With r²SCAN+rVV10, we obtain for melt-quenched amorphous Zr0.7Si0.3O2 (remark: a learned potential made the glass) a ρ of 4.50 g/cm³.

With DFT (r2SCAN), we obtain for ScHfFeRu (P4mm, no. 99) a mass density of 9.61 g/cm³.